Fe<sub>2</sub>Ge<sub>3</sub> (iron germanide) in R-3c / r2SCAN+DMFT at 600 K with a fixed double counting, paramagnetic / PM-state E<sub>gap</sub> (DMFT) 0.0 eV / correlation-induced mass enhancement calculated with DMFT 1.40 / DMFT Sommerfeld coefficient C<sub>el</sub>/T per formula unit 3.4 mJ/(mol K²) / DMFT local moment μ<sub>loc</sub> (instantaneous) 1.715 μB / local magnetic moment at long times in dynamical mean-field theory 0.21 μB
Sr<sub>2</sub>CoRh intermetallic in R3m, double counting: fixed, bands: pbesol, kelvin: 600 / PBEsol+DMFT at 600 K with a fixed double counting, paramagnetic / PM-state E<sub>gap</sub> (DMFT) 0.0 eV / correlation-induced mass enhancement calculated with DMFT 2.20 / DMFT Sommerfeld coefficient C<sub>el</sub>/T per formula unit 40.6 mJ/(mol K²) / largest long-lived local moment along one axis in paramagnetic DMFT 1.05 μB / largest equal-time local moment along one axis in DMFT 1.63 μB